[PBEsol] orthorhombic NaHS (sodium hydrogen sulfide) (No. 63): cell volume V = 196.9 Å³, number of atoms in the cell = 12